At the PET-MAD-S 1.6 (machine-learned potential) level, sodium nitrite in Imm2, no. 44 shows a volume of the unit cell (Z = 2) of 104.0 Å³.
According to HSE06, Pt<sub>6</sub>SbY in P4/mmm, no. 123 has a volume of the unit cell of 133.6 Å³, a number of atoms in the cell of 8 and a volume per atom of 16.70 Å³.
According to PBEsol, NbO<sub>4</sub>Ti in R-3m, no. 166 has a volume of the unit cell (hexagonal axes, Z = 3) of 173.9 Å³ and a volume per atom of 9.660 Å³.
According to PBEsol, titanium in Im-3m, no. 229 has a volume of the unit cell of 33.02 Å³ and a number of atoms in the cell of 2.
At the PBE level, PbSnTe<sub>2</sub> in C2/m, no. 12 shows a volume of the unit cell (16 atoms) of 546.8 Å³ and a volume per atom of 34.18 Å³.
According to r2SCAN, CoHfMoTi in P4mm, no. 99 has a volume of the unit cell (4 atoms) of 63.15 Å³.
According to HSE06+D3(BJ), PdPtS<sub>8</sub>Sn<sub>2</sub> in P-1, no. 2 has a volume of the unit cell (Z = 1) of 234.3 Å³ and a volume per atom of 19.53 Å³.
According to r2SCAN+SOC, I<sub>6</sub>K<sub>2</sub>NaY in R3, no. 146 has a volume of the unit cell (hexagonal axes) of 1314 Å³ and a number of formula units Z of 3.
At the r2SCAN0 level, CuGa3As2Se2 in P-4m2 shows a volume of the unit cell (8 atoms) of 176.3 Å³.
According to r2SCAN, AlInP<sub>2</sub> in P-4m2, no. 115 has a volume of the unit cell of 184.0 Å³ and a number of formula units Z of 2.
According to PBEsol, B<sub>3</sub>Nb<sub>2</sub>Zr<sub>2</sub> in C2/m, no. 12 has a volume of the unit cell of 203.8 Å³ and a number of atoms in the cell of 14.
At the vdW-DF-C09 level, CaPdGa2Si in C2 shows a volume of the unit cell of 181.7 Å³, a number of formula units Z of 2 and a volume per atom of 18.17 Å³.
At the LDA level, nickel monoaluminide in Cmcm, no. 63 shows a volume of the unit cell of 93.61 Å³, a number of formula units Z of 4 and a volume per atom of 11.70 Å³.
According to sX-LDA, lead diselenide in Pnnm, no. 58 has a volume of the unit cell of 183.1 Å³ and a number of atoms in the cell of 6.
At the r2SCAN level, Mo<sub>3</sub>Na<sub>2</sub>O<sub>10</sub> in C2/c, no. 15 shows a volume of the unit cell (Z = 4) of 858.0 Å³.
According to PBEsol, Bi<sub>3</sub>In<sub>4</sub>Sb in P-43m, no. 215 has a volume of the unit cell of 296.7 Å³ and a number of formula units Z of 1.
At the PBE level, 3C-aluminium nitride shows a volume of the unit cell (8 atoms) of 85.34 Å³.
According to r2SCAN+rVV10, TlGeI2Cl in Pc has a volume of the unit cell of 361.1 Å³ and a number of atoms in the cell of 10.
At the r2SCAN level, wurtzite InP in P63mc shows a volume of the unit cell (Z = 2) of 102.9 Å³ and a volume per atom of 25.73 Å³.
At the r2SCAN level, Ba3RhAu in P21/m shows a volume of the unit cell (10 atoms) of 367.5 Å³.
At the r2SCAN+SOC level, LaAg2SnGe in I4mm shows a volume of the unit cell of 227.6 Å³ and a number of atoms in the cell of 10.
According to LDA, Ca<sub>6</sub>HfS<sub>6</sub>Se<sub>2</sub> in Fm-3m, no. 225 has a volume of the unit cell (Z = 4) of 1404 Å³ and a volume per atom of 23.41 Å³.
According to r2SCAN+rVV10, CsORb in R-3m, no. 166 has a volume of the unit cell (hexagonal axes) of 522.2 Å³ and a number of formula units Z of 6.
According to r2SCAN+rVV10, Rb2BiS2F in P-3m1 has a volume of the unit cell of 157.3 Å³ and a number of atoms in the cell of 6.